First-principles data

Formula, Symmetry, Theory, Remark, Result
red bronze KMo₃O₉, "C2/m, monoclinic", BLYP, it relaxed far from the starting structure, unit cell volume (52 atoms) 813.3 Å³
NbTi2VO8, Cm, PET-OMat-S+D3(BJ) (machine-learned potential), -, cell volume (24 atoms) 304.1 Å³